DFT results

r²SCAN run on Mg3CrH8 (P2_12_12_1) finished: hole mass along the a-axis = 2.5 m₀, hole mass parallel to the c-axis = 5.2 m₀, effective hole mass parallel to b = 12 m₀
DFT-LDA run on orthorhombic barium disilicide, +1.5% [001] uniaxial strain, lateral dimensions fixed finished: computed energy gap = 0.83 eV [lab value: unstrained BaSi2 (Pnma): band gap = 1.3 eV]
PBEsol+DMFT run on C14H20CuF12N2O2 (P2/c), P = 1.5 GPa finished: largest screened d-shell local moment in the paramagnetic phase = 0.760 μB, maximum equal-time d-shell moment = 0.889 μB
r²SCAN+rVV10 run on LiTl2IrCl6 (P-3m1) finished: effective mass of conduction electrons within the a–b plane = 0.90 m₀, c-axis electron effective mass = 4.1 m₀
r²SCAN with spin–orbit coupling run on BaCaMgAsP (Cmc2_1), holes in the valence band (remark: The undoped crystal's own electrons and holes change the coefficient by 10 μV/K or more up to 10¹⁸ per cm³ at 900 K, and the second set's often at heavier doping and lower temperature too. Those values hang on the gap, and on giving electrons and holes the same relaxation time. r2SCAN usually makes a gap too narrow. HSE06 gives these bands a gap of 1.29 eV) finished: maximum PF/τ at room temperature = 4.8 ×10¹⁰ W/(m K² s), maximum PF/τ at 600 K = 13 ×10¹⁰ W/(m K² s), maximum PF/τ at 900 K = 22 ×10¹⁰ W/(m K² s)
r²SCAN+rVV10 run on RbAu3S2 (P-3m1), at 300 kelvin finished: wavenumber below which vibrational modes carry 50% of the heat current = 22 cm⁻¹, wavenumber below which vibrational modes carry 90% of the heat current = 69 cm⁻¹
r²SCAN run on dysprosium disulfide (P4/nmm) finished: DOS at the Fermi level = 0.13 per eV per atom
r²SCAN with spin–orbit coupling run on hexagonal dysprosium(III) hydroxide, holes in the valence band finished: Seebeck coefficient at room temperature and a carrier concentration of 1e+18 cm⁻³ = 530 uV/K, Seebeck coefficient at room temperature and a carrier concentration of 1e+19 cm⁻³ = 334 uV/K, Seebeck coefficient at room temperature and a carrier concentration of 1e+20 cm⁻³ = 154 uV/K, Seebeck coefficient at room temperature and a carrier concentration of 1e+21 cm⁻³ = 58 uV/K
GGA-PBEsol run on BaAgAlH6 (F-43m), Zn substituting for Al, 1 in 4 (remark: doubtful) finished: substitution energy E_sub = 1.08 eV
r²SCAN run on BaLa2WO7 (P2_1/c) finished: number of electrons in occupied 5p states per Ba atom = 5.9, occupied Ba 5p band center relative to the valence band maximum = -10.75 eV, number of electrons in occupied 5d states per La atom = 1.1, occupied La 5d band center relative to the valence band maximum = -2.23 eV, number of electrons in occupied 4f states per La atom = 0.2, occupied La 4f band center relative to the valence band maximum = -1.21 eV
r²SCAN run on Sc2V2AsP3O16 (Cm), ferromagnetic finished: volume = 11.5 Å^3/atom
r²SCAN run on Co3GeSi2 (P6/mmm) finished: Co–Si nearest-neighbor distance = 2.32 Å, Co–Ge nearest-neighbor distance = 2.43 Å
r²SCAN with hybrid band edges run on Sn0.6Sc0.4O1.8/4H-SiC stack (remark: a learned potential made the glass; this method failed a lab check: barrier for electrons) finished: CBO (Sn0.6Sc0.4O1.8 − 4H-SiC) = -1.158 eV
r²SCAN+rVV10 run on Tl3Pu2ZrTe6 (C2/m) finished: absolute value of the spin moment μS at the Pu site (SOC included) = 4.92 μB, absolute value of the spin moment μS at the Zr site (SOC included) = 0.33 μB, net spin moment μS from a spin-orbit calculation = 10.70 μB per formula unit
GGA-PBEsol run on Nb3Mo3NiAl (Pmm2) finished: volume = 15.4 Å^3/atom
r²SCAN+rVV10 run on GaGeCO6 (P-1) finished: largest atomic magnetic moment = 0.58 μB, magnetic polarization J = 0.00 T, energy gain of the FM state over the most stable alternative spin configuration = -14 meV per magnetic atom
HSE run on Ti6C3S2 (C2/m), (100)-plane biaxial strain: -1% finished: DOS near EF (about ±0.4 eV) = 0.359 states/eV per atom, strain energy per atom = 2.546 meV per atom, half-trace of the in-plane stress tensor (compression negative) = -3.193 GPa
r²SCAN+rVV10 run on amorphous Sn0.5Si0.3W0.2O2.2 (remark: a learned potential made the glass) finished: specific heat capacity in the harmonic approximation at 100 K = 0.170 J/g·K, specific heat capacity in the harmonic approximation at 150 K = 0.248 J/g·K, specific heat capacity in the harmonic approximation at 200 K = 0.310 J/g·K, specific heat capacity in the harmonic approximation at 250 K = 0.359 J/g·K, specific heat capacity in the harmonic approximation at room temperature = 0.398 J/g·K, specific heat capacity in the harmonic approximation at 400 K = 0.452 J/g·K
r²SCAN run on ScHfRu2 (P4/mmm) finished: ε2^inter(3 eV) = 15, ε2^inter(5 eV) = 15
r²SCAN run on MoWCr10 (P-1) finished: DOS near EF (about ±0.4 eV) = 0.680 states/eV per atom
r²SCAN+rVV10 run on rhenium hexachloride (R-3) finished: number of electrons in occupied 5d states per Re atom = 4.7, barycentre of the filled part of the Re 5d band referenced to the Fermi energy = -4.58 eV, number of electrons in occupied 3p states per Cl atom = 5.2, barycentre of the filled part of the Cl 3p band referenced to the Fermi energy = -2.89 eV
r²SCAN+U run on NaFe3(SO4)2(OH)6 (C2) finished: E_hull = 0.0 meV per atom, crystal density = 3.14 g/cc [lab value: NaFe3(SO4)2(OH)6 (natrojarosite, R-3m): density = 3.18 g/cm³]
r²SCAN run on HgZnSe2 (P63mc) finished: volume = 26.0 Å^3/atom
r²SCAN run on RhPd5Pt4 (C2/m) finished: 11 component of the elastic stiffness tensor in Voigt notation = 339 GPa, 12 component of the elastic stiffness tensor in Voigt notation = 130 GPa, 13 component of the elastic stiffness tensor in Voigt notation = 178 GPa, 22 component of the elastic stiffness tensor in Voigt notation = 345 GPa, 23 component of the elastic stiffness tensor in Voigt notation = 177 GPa, 33 component of the elastic stiffness tensor in Voigt notation = 281 GPa